Q: What does r2SCAN give for Mg2ZrCr (P4/nmm, no. 129)?
A: The cell volume V (80 atoms) is 1619 Å³ and the volume per atom is 20.24 Å³.

Task: estimate the LDA result for InAlP2 (P-4m2).
Answer: unit cell volume (8 atoms) 178.6 Å³

Q: What does r2SCAN give for Th3Pd5-type Er3Si5?
A: The unit cell volume (8 atoms) is 151.6 Å³.

Q: What does PET-OMat-S (machine-learned potential) give for Pt2Ni3B2 (C2/m, no. 12)?
A: The cell volume V (Z = 2) is 149.7 Å³.

Q: What does PBEsol give for Ag4PdNiSn2 (Pm, no. 6)?
A: The unit-cell volume (8 atoms) is 133.0 Å³ and the volume per atom is 16.62 Å³.

Q: What does PET-OMat-S (machine-learned potential) give for LiC6 (P6/mmm)?
A: The unit cell volume (7 atoms) is 60.73 Å³.

Q: What does r2SCAN+D3(BJ) give for LuYO3 (P21/m, no. 11)?
A: The unit-cell volume (10 atoms) is 158.9 Å³ and the volume per atom is 15.89 Å³.

Q: What does PBEsol give for RuGe2 (I4/mmm)?
A: The volume of the unit cell (6 atoms) is 88.53 Å³ and the volume per atom is 14.76 Å³.

Task: estimate the MACE-MPA-0 (machine-learned potential) result for Ti6RhPd (Pm-3, no. 200).
Answer: conventional cell volume (Z = 1) 126.5 Å³ and volume per atom 15.81 Å³

Q: What does LDA give for TiN (P-6m2, no. 187)?
A: The unit cell volume (Z = 1) is 18.66 Å³ and the volume per atom is 9.331 Å³.

Task: estimate the HSE06 result for Cu5Sn (F-43m, no. 216).
Answer: cell volume (Z = 4) 333.4 Å³

Task: estimate the r2SCAN result for MoHfTaC3 (Imm2, no. 44).
Answer: unit cell volume (12 atoms) 134.9 Å³

Task: estimate the r2SCAN+rVV10 result for PbInN (P4/nmm, no. 129).
Answer: unit-cell volume (6 atoms) 120.7 Å³ and volume per atom 20.11 Å³

Q: What does r2SCANh give for Ca4ZrN4 (I4/m, no. 87)?
A: The unit cell volume is 313.6 Å³ and the number of formula units Z is 2.

Task: estimate the HSE06 result for Pb4CdTe5 (I4/mmm).
Answer: unit cell volume (Z = 2) 668.5 Å³

Task: estimate the r2SCAN+SOC result for C3H9Br2IS (C2/c, no. 15).
Answer: unit-cell volume 2016 Å³, number of atoms in the cell 128 and volume per atom 15.75 Å³